With PBEsol+SOC, we obtain for F<sub>6</sub>Ni<sub>2</sub>Sr (P-31m, #162) a magnetic moment per formula unit of 4.00 μB.
With PBEsol, we obtain for PSeU (P4/nmm, #129) a magnetic moment per formula unit of 2.10 μB.
With r²SCAN+U, we obtain for Cd<sub>3</sub>CuO<sub>8</sub> (P-1, #2) a net magnetic moment of 0.00 μB/formula unit.
Calculations on AsNp<sub>2</sub>Te (R-3m, #166) with PBE yield a net magnetic moment of 0.00 μB/formula unit.
With r2SCAN, we obtain for Fe<sub>3</sub>MgPd<sub>12</sub> (P4/mmm, #123) a total magnetic moment per formula unit of 13.6 μB.
With r2SCAN, we obtain for LaPtRuSi<sub>2</sub> (I-4m2, #119) a magnetic moment per formula unit of 0.00 μB.
With r2SCAN, we obtain for Ag<sub>2</sub>O<sub>4</sub>Se (Pnma, #62) a total spin moment of 0.00 μB/formula unit.
Calculations on Ra5Ni5F29 (P1) with r²SCAN+U (remark: the magnetic order is undecided) yield a net moment per formula unit of 1.00 μB.
Calculations on Tm2Mo2O7 (Cmc21) with r²SCAN+U (remark: 4f moments left out) yield a total spin moment of 0.00 μB/formula unit.
Calculations on FeIrPd2 (Fm-3m) with BLYP (remark: another spin order may be lower) yield a total spin moment of 3.54 μB per formula unit.
Calculations on Au<sub>4</sub>In<sub>3</sub>SbSn<sub>2</sub> (P3m1, #156) with r²SCAN+rVV10 yield a magnetic moment of 0.00 μB/formula unit.
Calculations on FeNa<sub>2</sub>O<sub>2</sub>Rb (I4/mmm, #139) with r2SCAN yield a magnetic moment of 0.00 μB/formula unit.